Computed values

Cs2MgPbSeS3 (Cm) | HSE06 | unit-cell volume 512.2 Å³ | number of formula units Z 2
CrB3 (R-3m) | LAK | unit-cell volume (hexagonal axes) 193.1 Å³ | number of atoms in the cell 24
SrAg4Si2 (Cmmm) | r²SCAN | unit-cell volume 271.5 Å³ | number of atoms in the cell 14
TaNb2P3 (P3m1) | PBEsol | unit-cell volume (Z = 2) 225.3 Å³
CaAu3 (Pmmn) | r²SCAN | unit-cell volume (Z = 2) 157.8 Å³
Ti3PbO (Pm-3m) | r2SCAN+rVV10 | unit-cell volume (5 atoms) 76.04 Å³ | volume per atom 15.21 Å³
Ba2CdAs2 (Cmc21) | r2SCAN+rVV10 | unit-cell volume 645.0 Å³ | number of atoms in the cell 20
Li2ZrF6 (P-31m) | r²SCAN | unit-cell volume 98.55 Å³ | number of formula units Z 1
NiGeTeO6 (P-31c) | HSE06 | unit-cell volume 190.4 Å³ | number of formula units Z 2
Mn2W (C2/m) | PBEsol | unit-cell volume (12 atoms) 150.0 Å³
CdSnTe2 (P4mm) | optB88-vdW | unit-cell volume (4 atoms) 133.4 Å³
TaN (P-62m) | SOGGA | unit-cell volume (Z = 3) 67.01 Å³ | volume per atom 11.17 Å³
Ca5MgTe6 (C2/m) | PBEsol | unit-cell volume (Z = 2) 728.7 Å³
infinite-layer SrFeO2 (P4/mmm) | SevenNet-l3i5 (machine-learned potential) | unit-cell volume 57.71 Å³ | number of atoms in the cell 4
Mg3Nb2O8 (C2/m) | HSE06 | unit-cell volume (Z = 2) 306.6 Å³
arsenic monosulfide (P63/mmc) | rev-vdW-DF2 | unit-cell volume (4 atoms) 75.24 Å³ | volume per atom 18.81 Å³